{"compound": "Mn4Au5Sn4 intermetallic", "space_group": "P-43m, cubic", "method": "r2SCAN meta-GGA", "unit cell volume [Å³]": 268.2, "number of formula units Z": 1}
{"compound": "Au2Ga2Sn intermetallic", "space_group": "P-3m1, trigonal", "method": "DFT-LDA", "conventional cell volume [Å³]": 100.2, "number of atoms in the cell": 5}
{"compound": "palmierite-type Ba3O8V2", "method": "r2SCAN meta-GGA", "conventional cell volume (hexagonal axes) [Å³]": 627.5, "number of formula units Z": 3, "volume per atom [Å³]": 16.09}
{"compound": "D022 Al3V", "space_group": "I4/mmm, tetragonal", "method": "HSE06 hybrid DFT", "cell volume [Å³]": 114.9, "number of formula units Z": 2}
{"compound": "Sc3Ru2Zn4", "space_group": "C2/m", "method": "r2SCAN+SOC", "cell volume [Å³]": 298.1, "number of formula units Z": 2}
{"compound": "Sc4Ni3Sn intermetallic", "space_group": "C2/m, monoclinic", "method": "HSEsol+SOC", "conventional cell volume [Å³]": 268.6, "number of formula units Z": 2, "volume per atom [Å³]": 16.79}
{"compound": "indium aluminum antimonide (InAl2Sb3)", "space_group": "P3m1, trigonal", "method": "PET-MAD-S 1.6 (machine-learned potential)", "conventional cell volume (6 atoms) [Å³]": 187.4}
{"compound": "C5NbSi4", "space_group": "P3m1, trigonal", "method": "PET-MAD-S 1.6 (machine-learned potential)", "volume of the unit cell (10 atoms) [Å³]": 110.9}
{"compound": "Al5As3Se3", "space_group": "Pmc2_1, orthorhombic", "method": "r2SCAN+rVV10", "unit cell volume (Z = 2) [Å³]": 525.1}
{"compound": "iron sulfide (Fe5S12)", "space_group": "C2/m, monoclinic", "method": "r2SCAN+rVV10", "cell volume V [Å³]": 480.4, "number of atoms in the cell": 34}
{"compound": "omega-Nb", "space_group": "P6/mmm", "method": "MACE-MPA-0 (machine-learned potential)", "volume of the unit cell (3 atoms) [Å³]": 55.82}
{"compound": "MoCuZn", "space_group": "P4mm", "method": "HSE06 hybrid DFT", "conventional cell volume (Z = 2) [Å³]": 82.52, "volume per atom [Å³]": 13.75}
{"compound": "silver gallium tin oxide (AgGaSnO4)", "space_group": "I-4, tetragonal", "method": "rVV10", "cell volume (14 atoms) [Å³]": 235.8}
{"compound": "ZnSe", "space_group": "P42/mnm", "method": "vdW-DF3-opt2", "volume of the conventional unit cell (8 atoms) [Å³]": 189.7, "volume per atom [Å³]": 23.72}
{"compound": "Ge2Pd6Si", "space_group": "P-6, hexagonal", "method": "DFT (PBEsol)", "conventional cell volume [Å³]": 130.4, "number of atoms in the cell": 9}
{"compound": "Ti2MnFe intermetallic", "space_group": "Fm-3m, cubic", "method": "PET-OMat-S (machine-learned potential)", "cell volume [Å³]": 208.8, "number of formula units Z": 4}